formula & symmetry & system & theory & result & observed \\
\hline
NiPd2Sn4 & C2/m & - & r2SCAN meta-GGA & E_above_hull 55 meV per atom; E_coh 3.99 eV/atom; total density of states (TDOS) at E_F 0.40 per eV per atom; bare Sommerfeld coefficient 6.65 mJ/(mol K²); ρ_calc 8.76 g/cm^3; heat of formation with spin-orbit effects included -0.289 eV/atom & - \\
BiSr & P6_3/mmc & - & r2SCAN+rVV10 & E_above_hull 6 meV per atom; E_coh 3.26 eV/atom; total density of states (TDOS) at E_F 0.28 per eV per atom; bare Sommerfeld coefficient 1.32 mJ/(mol K²); ρ_calc 6.30 g/cm^3; heat of formation with spin-orbit effects included -1.011 eV/atom & - \\
CaLiSi2 & Pnma & - & r2SCAN meta-GGA & E_above_hull 0.0 meV per atom; E_coh 3.70 eV/atom; total density of states (TDOS) at E_F 0.35 per eV per atom; bare Sommerfeld coefficient 3.28 mJ/(mol K²); ρ_calc 2.13 g/cm^3 & - \\
FeMnO6Ti2 & P1 & - & r2SCAN+U & C_V at 50 K 19 J/(mol K); C_V at 100 K 69 J/(mol K); C_V at 200 K 150 J/(mol K); C_V at 298 K 191 J/(mol K); C_V at 600 K 232 J/(mol K); C_V at 1000 K 243 J/(mol K) & - \\
CoMn2 & Cmcm & - & r2SCAN meta-GGA & E_above_hull 63 meV per atom; E_coh 3.89 eV/atom; total density of states (TDOS) at E_F 0.27 per eV per atom; bare Sommerfeld coefficient 1.95 mJ/(mol K²); ρ_calc 7.53 g/cm^3 & - \\
Ca3Pd4Y3 & Amm2 & - & r2SCAN meta-GGA & E_above_hull 48 meV per atom; E_coh 4.18 eV/atom; total density of states (TDOS) at E_F 0.68 per eV per atom; bare Sommerfeld coefficient 15.9 mJ/(mol K²); ρ_calc 5.49 g/cm^3 & - \\
Ba3Si6O12N2 & P-3 & - & r2SCAN meta-GGA & C_V at 50 K 71 J/(mol K); C_V at 100 K 163 J/(mol K); C_V at 200 K 292 J/(mol K); C_V at 298 K 375 J/(mol K); C_V at 600 K 497 J/(mol K); C_V at 1000 K 543 J/(mol K) & - \\
Co5In2Ni & Cm & - & PBEsol+DMFT & Sommerfeld coefficient γ 142.32 mJ/(mol K²) & - \\
FeNbTa & Ima2 & - & r2SCAN meta-GGA & E_above_hull 88 meV per atom; E_coh 6.32 eV/atom; total density of states (TDOS) at E_F 0.81 per eV per atom; bare Sommerfeld coefficient 5.73 mJ/(mol K²); ρ_calc 11.54 g/cm^3; heat of formation with spin-orbit effects included 0.019 eV/atom & - \\
CrFe3Nb2 & R-3m & - & r2SCAN meta-GGA & E_above_hull 46 meV per atom; E_coh 5.04 eV/atom; total density of states (TDOS) at E_F 0.84 per eV per atom; bare Sommerfeld coefficient 11.82 mJ/(mol K²); ρ_calc 8.26 g/cm^3 & - \\
FeSi2Ti2 & Immm & +3% shear strain between [001] and [010] & PBEsol+DMFT & Sommerfeld coefficient γ 10.740 mJ/(mol K²) & - \\
SnSr & Cmcm & - & r2SCAN meta-GGA & E_above_hull 0.0 meV per atom; E_coh 3.32 eV/atom; total density of states (TDOS) at E_F 0.37 per eV per atom; bare Sommerfeld coefficient 1.74 mJ/(mol K²); ρ_calc 4.91 g/cm^3; heat of formation with spin-orbit effects included -0.797 eV/atom & density 5.02 g/cm³ (CrB type, X-ray diffraction) \\
Br5Cs3Fe & I4/mcm & - & r2SCAN+U+rVV10 & C_V at 50 K 152.1 J/(mol K); C_V at 100 K 194.4 J/(mol K); C_V at 200 K 215.1 J/(mol K); C_V at 298 K 219.6 J/(mol K); C_V at 600 K 223.2 J/(mol K); C_V at 1000 K 224.1 J/(mol K) & - \\
As3Cu4SbSr2 & P-4m2 & - & r2SCAN meta-GGA & E_above_hull 17 meV per atom; E_coh 3.60 eV/atom; total density of states (TDOS) at E_F 0.29 per eV per atom; bare Sommerfeld coefficient 6.8 mJ/(mol K²); ρ_calc 6.60 g/cm^3; heat of formation with spin-orbit effects included -0.570 eV/atom & - \\
Cl3CuITl2 & Immm & - & r2SCAN+rVV10 & E_above_hull 85 meV per atom; E_coh 2.86 eV/atom; total density of states (TDOS) at E_F 0.19 per eV per atom; bare Sommerfeld coefficient 3.15 mJ/(mol K²); ρ_calc 5.76 g/cm^3; heat of formation with spin-orbit effects included -0.774 eV/atom & - \\
VN & I41md & - & r2SCAN meta-GGA & vibrational contribution to the entropy at 50 K 0.2 J/(mol K); vibrational contribution to the entropy at 100 K 1.6 J/(mol K); vibrational contribution to the entropy at 200 K 10.4 J/(mol K); vibrational contribution to the entropy at 298 K 21.2 J/(mol K); vibrational contribution to the entropy at 600 K 48.8 J/(mol K); vibrational contribution to the entropy at 1000 K 72.4 J/(mol K) & VN (Fm-3m): standard entropy 37.3 J/(mol K) (298 K) \\
orthorhombic inverse perovskite OSiSr3 & - & - & r2SCAN+rVV10 & C_V at 50 K 40.5 J/(mol K); C_V at 100 K 79.5 J/(mol K); C_V at 200 K 108.0 J/(mol K); C_V at 298 K 116.5 J/(mol K); C_V at 600 K 122.5 J/(mol K); C_V at 1000 K 124.0 J/(mol K) & - \\
ordered W0.5Mo0.5Te2 & Cm & - & r2SCAN+rVV10 & E_above_hull 9 meV per atom; E_coh 4.27 eV/atom; total density of states (TDOS) at E_F 0.18 per eV per atom; bare Sommerfeld coefficient 1.29 mJ/(mol K²); ρ_calc 8.31 g/cm^3; heat of formation with spin-orbit effects included -0.191 eV/atom & - \\
AgAlAu4 & Cmmm & - & r2SCAN meta-GGA & E_above_hull 23 meV per atom; E_coh 3.53 eV/atom; total density of states (TDOS) at E_F 0.30 per eV per atom; bare Sommerfeld coefficient 4.20 mJ/(mol K²); ρ_calc 14.19 g/cm^3; heat of formation with spin-orbit effects included -0.175 eV/atom & - \\
(10-11) Al2CoNi2 surface & R-3m & 9.1 Å film & PBEsol+DMFT & Sommerfeld coefficient γ 19.765 mJ/(mol K²) & - \\
CuAl2-type iron digermanide (FeGe2) & - & - & PBEsol+DMFT & Sommerfeld coefficient γ 32.76 mJ/(mol K²) & - \\
Co4Rh & I4/mmm & - & PBEsol+DMFT & Sommerfeld coefficient γ 61.95 mJ/(mol K²) & - \\
foordite tin niobate (SnNb2O6) & - & - & r2SCAN meta-GGA & C_V at 50 K 28.8 J/(mol K); C_V at 100 K 75.6 J/(mol K); C_V at 200 K 141.3 J/(mol K); C_V at 298 K 174.6 J/(mol K); C_V at 600 K 208.8 J/(mol K); C_V at 1000 K 218.7 J/(mol K) & - \\
CrMn2Ni & P4/mmm & - & r2SCAN meta-GGA & E_above_hull 0.0 meV per atom; E_coh 3.80 eV/atom; total density of states (TDOS) at E_F 0.49 per eV per atom; bare Sommerfeld coefficient 4.56 mJ/(mol K²); ρ_calc 7.00 g/cm^3 & - \\
Cu2La4Te3 & C2/m & - & r2SCAN, harmonic & ratio of the frequencies just above and just below the lowest phonon gap in r2SCAN (1 for a gapless spectrum) 1.07; DFT-r2SCAN zero point energy 19.1 meV per atom; S_vib(298 K, r2SCAN) 400.5 J/(mol K) & - \\
CuO4Sr2Zn & P4/mmm & +2% biaxial strain in the (001) plane, other dimensions held & PBEsol+DMFT & Sommerfeld coefficient γ 54.656 mJ/(mol K²) & - \\
Al2Pt9W & P4/mmm & - & r2SCAN meta-GGA & E_above_hull 28 meV per atom; E_coh 6.09 eV/atom; total density of states (TDOS) at E_F 0.49 per eV per atom; bare Sommerfeld coefficient 13.8 mJ/(mol K²); ρ_calc 18.43 g/cm^3; heat of formation with spin-orbit effects included -0.540 eV/atom & - \\
Nb5O8Sr & P4/m & - & r2SCAN meta-GGA & vibrational contribution to the entropy at 50 K 20 J/(mol K); vibrational contribution to the entropy at 100 K 69 J/(mol K); vibrational contribution to the entropy at 200 K 185 J/(mol K); vibrational contribution to the entropy at 298 K 284 J/(mol K); vibrational contribution to the entropy at 600 K 498 J/(mol K); vibrational contribution to the entropy at 1000 K 669 J/(mol K) & - \\
Sr2CuO3 (distrontium copper trioxide) & Immm & - & PBEsol+DMFT & Sommerfeld coefficient γ 2.736 mJ/(mol K²) & - \\
BiO6ScTe & P-31c & - & r2SCAN meta-GGA & vibrational contribution to the entropy at 50 K 17.1 J/(mol K); vibrational contribution to the entropy at 100 K 51.3 J/(mol K); vibrational contribution to the entropy at 200 K 122.4 J/(mol K); vibrational contribution to the entropy at 298 K 183.6 J/(mol K); vibrational contribution to the entropy at 600 K 318.6 J/(mol K); vibrational contribution to the entropy at 1000 K 427.5 J/(mol K) & - \\
Ag3In2Sn & Cmcm & - & r2SCAN meta-GGA & E_above_hull 69 meV per atom; E_coh 2.76 eV/atom; total density of states (TDOS) at E_F 0.37 per eV per atom; bare Sommerfeld coefficient 5.28 mJ/(mol K²); ρ_calc 8.47 g/cm^3; heat of formation with spin-orbit effects included 0.020 eV/atom & - \\
Nb5Sn6Ti5 & Amm2 & - & r2SCAN meta-GGA & E_above_hull 54 meV per atom; E_coh 4.96 eV/atom; total density of states (TDOS) at E_F 0.58 per eV per atom; bare Sommerfeld coefficient 21.9 mJ/(mol K²); ρ_calc 7.69 g/cm^3; heat of formation with spin-orbit effects included -0.270 eV/atom & - \\